* NaTlTe (space group No. 129): the study of doping limits (r²SCAN+rVV10, against HSE06's band edges) n-type doping limit below the conduction band minimum 0.464 eV, p-type Fermi level limit above Ev 0.29 eV